{"formula": "IrCoCaAs2", "sg": "I-4m2, No. 119", "xc": "r²SCAN", "mean Bader basin volume V_Bader of Ca [Å³]": 13.5, "mean Bader basin volume V_Bader of Co [Å³]": 13.1, "mean Bader basin volume V_Bader of Ir [Å³]": 21.5, "mean Bader basin volume V_Bader of As [Å³]": 20.1}
{"formula": "Bi2InRb2Cs", "sg": "Ibam, No. 72", "xc": "r²SCAN+rVV10", "nearest-neighbour bond length d(In–Bi) [angstrom]": 3.00, "nearest-neighbour bond length d(Rb–Bi) [angstrom]": 3.66, "nearest-neighbour bond length d(Cs–Bi) [angstrom]": 3.87}
{"formula": "Zn9Au2Y", "sg": "I41/amd, No. 141", "xc": "r²SCAN", "C_abs/V of a small sphere in water (400–700 nm) [μm²/μm³]": 11, "C_abs/V of a small sphere in water (700–1350 nm) [μm²/μm³]": 3.6}
{"formula": "RuScSrO6", "sg": "P312, No. 149", "xc": "r²SCAN", "remark": "without LO-TO splitting", "highest Γ-point phonon frequency [cm-1]": 723}
{"formula": "Sn2K2S5", "sg": "C2/c, No. 15", "xc": "r²SCAN+rVV10", "average Bader charge of K [e]": 0.83, "average Bader charge of Sn [e]": 1.61, "average Bader charge of S [e]": -0.98}
{"formula": "Cs3NbTe2S2", "sg": "Fmm2", "xc": "r²SCAN+rVV10", "single-crystal elastic constant C44 [GPa]": 1.0, "single-crystal elastic constant C55 [GPa]": 8.6, "single-crystal elastic constant C66 [GPa]": 11.6}
{"formula": "L12 Fe3Ga", "sg": "Pm-3m", "xc": "HSE06", "net spin moment [μ_B/atom]": 2.02}
{"formula": "TaBa3NaO6", "sg": "R-3c, No. 167", "case": "Ba-on-Na antisite defect (BaNa)", "xc": "HSE06", "(0/+1) level relative to the valence band maximum [eV]": 4.39, "(0/+1) level's depth below the conduction band minimum [eV]": 0.53, "(−1/0) level relative to the valence band maximum [eV]": 4.82}
{"formula": "C13H11CuN3O5S", "sg": "P1, No. 1", "xc": "r²SCAN+rVV10", "nearest-neighbour bond length d(Cu–O) [angstrom]": 1.97}
{"formula": "Au9Hf", "sg": "C2/m, No. 12", "case": "(20-1) facet", "xc": "r²SCAN", "E_vac − EF [eV]": 4.96}
{"formula": "SnNb4C2Se", "sg": "P-6m2, No. 187", "case": "tin-119 Mössbauer spectra", "xc": "r²SCAN", "Sn Mössbauer isomer shift with respect to CaSnO3 or SnO2 [mm/s]": 1.99, "nuclear quadrupole splitting of Sn [mm/s]": 2.24, "principal EFG component Vzz at the Sn site [×10²¹ V/m²]": -27.0, "asymmetry parameter η of the Sn EFG tensor": 0.00}
{"formula": "RaRbAsS4", "sg": "P21/m, No. 11", "xc": "r²SCAN+rVV10", "VBM-referenced center of mass of the occupied S 3p partial DOS [eV]": -1.61}
{"formula": "Bi2O3", "sg": "P-421c", "measured": "Bi2O3 (P21/c): formation enthalpy -137.1 kcal/mol (291 K)", "xc": "r²SCAN+rVV10", "E_f [eV/atom]": -1.33}
{"formula": "Ba9As2Se6", "sg": "C2/m, No. 12", "xc": "r²SCAN", "net spin moment [μ_B/atom]": 0.00}
{"formula": "B21O24N5", "sg": "R32", "xc": "HSE06", "net spin moment [μ_B/atom]": 0.00}
{"formula": "NiUO4", "sg": "Imma", "xc": "r²SCAN+U", "convex hull distance ΔE_hull [meV atom⁻¹]": 10, "density [g/cm³]": 8.24}